First-principles data

compound & space group & functional & result \\
\hline
TcNa₂K₃O₆ & C2/m & r2SCAN & magnitude of CQ(Tc) 2.58 MHz; Tc NQR frequency ν_NQR (highest line) 0.430 MHz \\
In₃NiSr & Pnma & r2SCAN & magnitude of CQ(Ni) 6.44 MHz; Ni NQR frequency ν_NQR (highest line) 3.22 MHz \\
Zn₂HfGe & P4/mmm & r2SCAN & magnitude of CQ(Zn) 14.4 MHz; Zn NQR frequency ν_NQR (highest line) 3.84 MHz; principal EFG component Vzz at the Ge site 15.2 ×10²¹ V/m²; EFG asymmetry parameter η at the Ge site 0.00; magnitude of CQ(Ge) 71.9 MHz; Ge NQR frequency ν_NQR (highest line) 12.0 MHz \\
InCaRbCl₄ & I4mm & r2SCAN+rVV10 & magnitude of CQ(Ca) 0.579 MHz; Ca NQR frequency ν_NQR (highest line) 0.124 MHz; principal EFG component Vzz at the In site -8.68 ×10²¹ V/m²; EFG asymmetry parameter η at the In site 0.00; magnitude of CQ(In) 162 MHz; In NQR frequency ν_NQR (highest line) 27.0 MHz \\
β-V₂H & C2/m & r2SCAN & magnitude of CQ(H) 0.085 MHz; H NQR frequency ν_NQR (highest line) 0.064 MHz \\
ZrTaFeRu & P4mm & r2SCAN & magnitude of CQ(Ta) 85.0 MHz; Ta NQR frequency ν_NQR (highest line) 18.2 MHz; principal EFG component Vzz at the Fe site 1.56 ×10²¹ V/m²; EFG asymmetry parameter η at the Fe site 0.00; principal EFG component Vzz at the Ru site 0.62 ×10²¹ V/m²; EFG asymmetry parameter η at the Ru site 0.00 \\
AlMnKO₄ & P2/m & r2SCAN+U & magnitude of CQ(Mn) 25.1 MHz; Mn NQR frequency ν_NQR (highest line) 7.06 MHz; principal EFG component Vzz at the Al site 1.04 ×10²¹ V/m²; EFG asymmetry parameter η at the Al site 0.34; magnitude of CQ(Al) 3.70 MHz; Al NQR frequency ν_NQR (highest line) 1.09 MHz \\
C₁₀H₈Br₂CuI₂N₂ & C2/c & r2SCAN+rVV10 & magnitude of CQ(Cu) 12.9 MHz; Cu NQR frequency ν_NQR (highest line) 6.60 MHz; principal EFG component Vzz at the I site 114 ×10²¹ V/m²; EFG asymmetry parameter η at the I site 0.05; magnitude of CQ(I) 1892 MHz; I NQR frequency ν_NQR (highest line) 567 MHz \\
FePbBrCl₄ & P-1 & r2SCAN+U+rVV10 & magnitude of CQ(Br) 146 MHz; Br NQR frequency ν_NQR (highest line) 74.8 MHz \\
Sr₆HoScB₆O₁₈ & R-3 & r2SCAN & magnitude of CQ(Sc) 8.72 MHz; Sc NQR frequency ν_NQR (highest line) 1.87 MHz; principal EFG component Vzz at the B site 2.68 ×10²¹ V/m²; EFG asymmetry parameter η at the B site 0.19; magnitude of CQ(B) 2.63 MHz; B NQR frequency ν_NQR (highest line) 1.32 MHz \\
Au₂CaBr₈ & I422 & r2SCAN+rVV10 & magnitude of CQ(Br) 438 MHz; Br NQR frequency ν_NQR (highest line) 221 MHz \\
Pd₅MnSc₂ & Pbam & r2SCAN & magnitude of CQ(Mn) 23.2 MHz; Mn NQR frequency ν_NQR (highest line) 6.69 MHz \\
CaVSi4O11 & Pna21 & r2SCAN+U & magnitude of CQ(V) 9.32 MHz; V NQR frequency ν_NQR (highest line) 1.99 MHz \\
NiV₄GeC₂ & P-6m2 & r2SCAN & magnitude of CQ(Ge) 90.8 MHz; Ge NQR frequency ν_NQR (highest line) 15.1 MHz; principal EFG component Vzz at the C site -0.01 ×10²¹ V/m² \\
CrNaSe₂ & R-3m & r2SCAN & magnitude of CQ(Cr) 3.11 MHz; Cr NQR frequency ν_NQR (highest line) 1.56 MHz; principal EFG component Vzz at the Se site -2.78 ×10²¹ V/m²; EFG asymmetry parameter η at the Se site 0.00 \\
Cu₄ULuSi₄ & P4/mmm & r2SCAN & magnitude of CQ(Cu) 7.27 MHz; Cu NQR frequency ν_NQR (highest line) 3.99 MHz \\
NbLaPO & P4/nmm & r2SCAN & magnitude of CQ(O) 0.670 MHz; O NQR frequency ν_NQR (highest line) 0.201 MHz \\
K2Mn2C12O12·2H2O & P21/c & r2SCAN+rVV10 & magnitude of CQ(Mn) 32.3 MHz; Mn NQR frequency ν_NQR (highest line) 9.27 MHz \\
RhRuBaAs₂ & I-4m2 & r2SCAN & magnitude of CQ(As) 31.3 MHz; As NQR frequency ν_NQR (highest line) 17.9 MHz \\
BiScB₂O₆ & R-3 & r2SCAN & magnitude of CQ(Sc) 7.38 MHz; Sc NQR frequency ν_NQR (highest line) 1.58 MHz; principal EFG component Vzz at the B site 3.16 ×10²¹ V/m²; EFG asymmetry parameter η at the B site 0.00; magnitude of CQ(B) 3.10 MHz; B NQR frequency ν_NQR (highest line) 1.55 MHz \\
NiLa₃N & Pnma & r2SCAN & magnitude of CQ(N) 0.273 MHz; N NQR frequency ν_NQR (highest line) 0.250 MHz \\
GaCuCOCl₄ & P-1 & r2SCAN+rVV10 & magnitude of CQ(O) 2.65 MHz; O NQR frequency ν_NQR (highest line) 0.794 MHz \\
InAuS₂ & I-42m & r2SCAN+rVV10 & magnitude of CQ(S) 5.94 MHz; S NQR frequency ν_NQR (highest line) 3.36 MHz \\
AlPt₂Sr₂ & C2/c & r2SCAN & magnitude of CQ(Al) 6.71 MHz; Al NQR frequency ν_NQR (highest line) 1.94 MHz \\